| Compound | Symmetry | Method | Result |
|---|---|---|---|
| BaAg₄Cu₃F₁₂ | No. 204 | r²SCAN | cell volume (40 atoms) 596.8 Å³ |
| WMoO₄ | No. 8 | PET-OMat-S+D3(BJ) (machine-learned potential) | volume of the conventional unit cell (12 atoms) 139.7 Å³ |
| Zr₂PdAu | No. 123 | GAM | volume of the conventional unit cell 78.46 Å³; number of formula units Z 1 |
| PbSi₇ | No. 121 | r²SCAN | unit cell volume (16 atoms) 352.0 Å³; volume per atom 22.00 Å³ |
| Ba₃Sc₂ZrS₉ | No. 164 | GGA-PBEsol | volume of the conventional unit cell 363.6 Å³; number of atoms in the cell 15; volume per atom 24.24 Å³ |
| indium nitride | - | r2SCAN+rVV10 | unit-cell volume (Z = 2) 62.09 Å³ |
| Ti₃Mo₂Cu | No. 123 | optB88-vdW | unit cell volume (Z = 1) 92.62 Å³; volume per atom 15.44 Å³ |
| Ti2MoC2Si | P3m1 | GGA-PBEsol | cell volume 140.4 Å³; number of atoms in the cell 12 |